{"compound": "AgCuY", "space_group": "C2/m, #12", "method": "r2SCAN", "ρλ figure of merit along the worst transport axis [×10⁻¹⁶ Ω m²]": 24.9}
{"compound": "α-MoB(001)/tetragonal RuIn3(001)", "method": "r2SCAN+rVV10", "remark": "this method failed a lab check: work of separation", "W_sep [J/m^2]": 2.22}
{"compound": "Ir2CaBaGe6", "space_group": "Amm2, #38", "method": "MACE-MPA-0 (machine-learned potential)", "average volume per atom [Å3/atom]": 21.0}
{"compound": "CaCm2H8", "space_group": "Immm, #71", "method": "r2SCAN", "energy above the convex hull [meV per atom]": 7, "cohesive energy Ec [eV/atom]": 3.19, "density [g/cc]": 7.99, "total moment μ_tot [μB per formula unit]": 0.00, "formation energy per atom including spin-orbit coupling [eV/atom]": -0.615}
{"compound": "Cr23C6-type Co23B6", "system": "neutral boron-site vacancy (V_B), B-rich", "method": "r2SCAN", "ΔEf without atomic relaxation [eV]": 1.67, "total moment difference (final − initial) [μB]": 2.4}
{"compound": "Ir3Au", "space_group": "R-3m", "system": "+1% biaxial strain in the (0001) plane", "method": "SevenNet-0 (machine-learned potential)", "average volume per atom [Å3/atom]": 15.5}
{"compound": "Sr7ZrB6O18", "space_group": "R-3, #148", "method": "r2SCAN", "per-axis rms displacement of Sr atoms from equilibrium at 298 K [angstrom]": 0.096, "per-axis rms displacement of Zr atoms from equilibrium at 298 K [angstrom]": 0.070, "per-axis rms displacement of B atoms from equilibrium at 298 K [angstrom]": 0.086, "per-axis rms displacement of O atoms from equilibrium at 298 K [angstrom]": 0.109}
{"compound": "wurtzite-stannite MnCu2GeSe4", "method": "r2SCAN shifted to the HSE06 gap", "calculated absorption edge offset above Eg [eV]": 0.07, "lowest photon energy with direct absorption coefficient α_dir ≥ 10 μm⁻¹ [eV]": 1.91, "direct absorption coefficient at 589 nm [per μm]": 11, "ideal solar cell efficiency for a 0.5 μm thick absorber with direct absorption only [%]": 31.6}